Calculated properties

r²SCAN run on Nb₁₀Si₆C [P3̄1m] finished: V/N = 15.3 Å³/atom
r²SCAN run on V₆C₃N [R3] finished: Drude plasma energy ħΩ_p = 3.20 eV, Fermi velocity vF (rms) = 2.31 ×10⁵ m/s, ρλ = 12.0 ×10⁻¹⁶ Ω m², lowest Drude plasma frequency = 2.74 eV, maximum plasma energy ħω_p = 3.97 eV, electrical resistivity times electron mean free path (ρ·λ) for transport along the best axis = 8.32 ×10⁻¹⁶ Ω m²
r²SCAN run on Sc₂Se₃ [R3̄c] finished: basal-plane hole effective mass = 0.66 m_e, hole effective mass along c = 0.28 m_e
r²SCAN run on La3Ni4Ga7 [C2/m] finished: mean atoms-in-molecules (AIM) basin volume for La = 21.0 Å^3, mean atoms-in-molecules (AIM) basin volume for Ni = 16.5 Å^3, mean atoms-in-molecules (AIM) basin volume for Ga = 17.9 Å^3
r2SCAN+D3(BJ)-ATM run on AgSb3 [R-3m] finished: ΔEf = 0.11 eV per atom
r2SCAN+rVV10 run on C₄H₉Br₂NO₂ [P2₁2₁2₁] finished: NN H–N separation = 1.04 Å, NN C–H separation = 1.09 Å, NN C–O separation = 1.21 Å, NN C–Br separation = 1.96 Å, NN H–Br separation = 2.20 Å
r²SCAN run on CaSi₄O₉ [P321], (202̄1) surface finished: surface energy per unit area = 1.24 J m-2
r2SCAN+rVV10 run on Co₂Si(101) on InSe(0001) [P6̄m2] (remark: this method failed a lab check: work of separation) finished: work per unit area to separate the interface into two free surfaces = 1.03 J m-2